Calculated properties

r²SCAN predicts that Y4MgS7 (space group Cm) has a cell volume V (Z = 2) of 530.2 Å³.

r²SCAN gives Ca3ZnAl3Sn2 (space group P-62m) a cell volume V of 209.0 Å³ and a number of formula units Z of 1.

HSE06 predicts that Ti2Cu3Ga (space group P2/m) (remark: doubtful) has a cell volume V (Z = 1) of 85.59 Å³.

PBEsol predicts that InAl₂N₃ (space group P3̄m1, no. 164) has a cell volume V (Z = 1) of 58.23 Å³ and a volume per atom of 9.705 Å³.